Computed values

| compound | space group | case | functional | static dielectric constant used in AMSET | effective polar-optical-phonon (POP) energy [meV] |
|---|---|---|---|---|---|
| Cu2Ba4O7 | P21/c | - | phonons at Γ and the response to a field (r2SCAN+U) | 15.2 | 39 |
| W3Ca2O8 | Cm | - | phonons at Γ and the response to a field (r2SCAN+U) | 13.2 | 65 |
| Cu3AuO2 | R-3m | temperature: 900, bands: hse06, carriers: electrons, doping: 19 | phonons at Γ and the response to a field (r2SCAN+U) | 8.6 | 31 |
| Zn2LiF5 | C2/c | temperature: 900, bands: hse06, carriers: electrons, doping: 19 | phonons at Γ and the response to a field (r2SCAN) | 8.2 | 53 |